DFT results

r²SCAN gives Y2Cu2Sn (space group Immm) a Vzz(Sn) of 0.87 ×10²¹ V/m² and a ηQ(Sn) of 0.27.
r2SCAN+U predicts that Ta2Mg2CuO8 (space group C2/c, no. 15) has a Vzz(Cu) of 22.3 ×10²¹ V/m², a ηQ(Cu) of 0.00, a Cu quadrupolar coupling constant CQ (absolute value) of 119 MHz, a highest-frequency Cu NQR line of 59.4 MHz, a Vzz(Mg) of 1.53 ×10²¹ V/m² and a ηQ(Mg) of 0.54.
r²SCAN predicts that SnInSc (space group P21/c, no. 14) has a Vzz(Sc) of -1.46 ×10²¹ V/m², a ηQ(Sc) of 0.14, a Sc quadrupolar coupling constant CQ (absolute value) of 7.78 MHz, a highest-frequency Sc NQR line of 1.66 MHz, a Vzz(In) of 14.1 ×10²¹ V/m² and a ηQ(In) of 0.88.
r²SCAN predicts that SnCuMg14 (space group P-6m2, no. 187) has a Vzz(Cu) of -0.05 ×10²¹ V/m², a ηQ(Cu) of 0.00, a Cu quadrupolar coupling constant CQ (absolute value) of 0.241 MHz, a highest-frequency Cu NQR line of 0.120 MHz, a Vzz(Sn) of 2.98 ×10²¹ V/m² and a ηQ(Sn) of 0.00.
r2SCAN+U gives MnLa2O6 (space group C2/c, no. 15) a Vzz(La) of -7.45 ×10²¹ V/m², a ηQ(La) of 0.61, a La quadrupolar coupling constant CQ (absolute value) of 37.1 MHz, a highest-frequency La NQR line of 7.64 MHz, a Vzz(Mn) of 7.91 ×10²¹ V/m² and a ηQ(Mn) of 0.12.
r2SCAN+rVV10 predicts that TiCsSe3 (space group P-1, no. 2) has a Vzz(Cs) of 6.12 ×10²¹ V/m², a ηQ(Cs) of 0.23, a Cs quadrupolar coupling constant CQ (absolute value) of 0.508 MHz, a highest-frequency Cs NQR line of 0.108 MHz, a Vzz(Ti) of 2.11 ×10²¹ V/m² and a ηQ(Ti) of 0.70.
r²SCAN gives Sc3Pt4In (space group R-3m) a Vzz(In) of 1.22 ×10²¹ V/m², a ηQ(In) of 0.00, an In quadrupolar coupling constant CQ (absolute value) of 22.7 MHz and a highest-frequency In NQR line of 3.78 MHz.
r²SCAN gives Sn2La4Si (space group C2/m, no. 12) a Vzz(Sn) of 20.2 ×10²¹ V/m², a ηQ(Sn) of 0.26, a Vzz(Si) of 3.28 ×10²¹ V/m² and a ηQ(Si) of 0.06.
r2SCAN+rVV10 predicts that FrAs4O6Br (space group P6/mmm, no. 191) has a Vzz(O) of 10.3 ×10²¹ V/m², a ηQ(O) of 0.89, an O quadrupolar coupling constant CQ (absolute value) of 6.38 MHz, a highest-frequency O NQR line of 1.72 MHz, a Vzz(Br) of 0.42 ×10²¹ V/m² and a ηQ(Br) of 0.00.
r²SCAN predicts that FeSi-type AlPd has a Vzz(Al) of -1.70 ×10²¹ V/m², a ηQ(Al) of 0.00, an Al quadrupolar coupling constant CQ (absolute value) of 6.02 MHz and a highest-frequency Al NQR line of 1.81 MHz.
r²SCAN gives ScY4La4 (space group I4/mmm, no. 139) a Vzz(Sc) of -1.68 ×10²¹ V/m², a ηQ(Sc) of 0.00, a Sc quadrupolar coupling constant CQ (absolute value) of 8.93 MHz and a highest-frequency Sc NQR line of 1.91 MHz.
r²SCAN gives AuGeP (space group R3m, no. 160) a Vzz(Ge) of -11.8 ×10²¹ V/m², a ηQ(Ge) of 0.00, a Ge quadrupolar coupling constant CQ (absolute value) of 55.9 MHz, a highest-frequency Ge NQR line of 9.32 MHz, a Vzz(P) of -2.74 ×10²¹ V/m² and a ηQ(P) of 0.00.
r²SCAN gives RbKH2Cl4 (space group I422) a Vzz(Rb) of 0.65 ×10²¹ V/m², a ηQ(Rb) of 0.00, a Rb quadrupolar coupling constant CQ (absolute value) of 2.11 MHz, a highest-frequency Rb NQR line of 1.05 MHz, a Vzz(K) of 0.27 ×10²¹ V/m² and a ηQ(K) of 0.00.
r²SCAN gives MnCu2GeTe2S2 (space group C2, no. 5) a Vzz(Cu) of -2.07 ×10²¹ V/m², a ηQ(Cu) of 0.41, a Cu quadrupolar coupling constant CQ (absolute value) of 11.0 MHz, a highest-frequency Cu NQR line of 5.67 MHz, a Vzz(Mn) of 3.33 ×10²¹ V/m² and a ηQ(Mn) of 0.67.
r²SCAN gives V3GeN (space group Cmcm, no. 63) a Vzz(Ge) of 7.37 ×10²¹ V/m², a ηQ(Ge) of 0.61, a Ge quadrupolar coupling constant CQ (absolute value) of 34.9 MHz, a highest-frequency Ge NQR line of 5.64 MHz, a Vzz(N) of -1.21 ×10²¹ V/m² and a ηQ(N) of 0.54.
r2SCAN+rVV10 predicts that Pd5RhBa12 (space group C2/m, no. 12) has a Vzz(Rh) of -0.79 ×10²¹ V/m² and a ηQ(Rh) of 0.05.
r²SCAN predicts that HgCu2GeSeS3 (space group Cm, no. 8) has a Vzz(Cu) of 1.67 ×10²¹ V/m², a ηQ(Cu) of 0.38, a Cu quadrupolar coupling constant CQ (absolute value) of 8.90 MHz, a highest-frequency Cu NQR line of 4.56 MHz and a Vzz(Ge) of -1.03 ×10²¹ V/m².
r²SCAN gives Pt6PdSr3B2 (space group R-3m, no. 166) a Vzz(Pd) of -11.2 ×10²¹ V/m², a ηQ(Pd) of 0.00, a Pd quadrupolar coupling constant CQ (absolute value) of 179 MHz, a highest-frequency Pd NQR line of 53.6 MHz and a ηQ(B) of 0.00.
r²SCAN gives SrIrPdGa2 (space group P4/nmm) a Vzz(Sr) of -0.82 ×10²¹ V/m², a ηQ(Sr) of 0.00, a Sr quadrupolar coupling constant CQ (absolute value) of 6.06 MHz, a highest-frequency Sr NQR line of 1.01 MHz, a Vzz(Pd) of -3.78 ×10²¹ V/m² and a ηQ(Pd) of 0.00.
r2SCAN+rVV10 predicts that C8H18Cl2N6O4Pt (space group P-1) has a Vzz(Cl) of 19.4 ×10²¹ V/m², a ηQ(Cl) of 0.29, a Cl quadrupolar coupling constant CQ (absolute value) of 38.3 MHz and a highest-frequency Cl NQR line of 19.4 MHz.
r²SCAN gives Hf2V4Ga3N3 (space group C2/c) a Vzz(Hf) of 2.19 ×10²¹ V/m², a ηQ(Hf) of 0.34, a Hf quadrupolar coupling constant CQ (absolute value) of 178 MHz and a highest-frequency Hf NQR line of 37.8 MHz.
r²SCAN gives AlBaF6 (space group R-3m, no. 166) a Vzz(Ba) of 5.59 ×10²¹ V/m², a ηQ(Ba) of 0.00, a Ba quadrupolar coupling constant CQ (absolute value) of 31.9 MHz, a highest-frequency Ba NQR line of 15.9 MHz, a Vzz(Al) of -0.39 ×10²¹ V/m² and a ηQ(Al) of 0.00.
r²SCAN predicts that Sn2AuNi (space group Pmmn, no. 59) has a Vzz(Ni) of 1.50 ×10²¹ V/m², a ηQ(Ni) of 0.81, a Ni quadrupolar coupling constant CQ (absolute value) of 5.89 MHz and a highest-frequency Ni NQR line of 3.25 MHz.
r²SCAN predicts that FeSiP6 (space group C2/m, no. 12) has a Vzz(Fe) of 1.94 ×10²¹ V/m², a ηQ(Fe) of 0.78, a Vzz(Si) of -0.70 ×10²¹ V/m² and a ηQ(Si) of 0.87.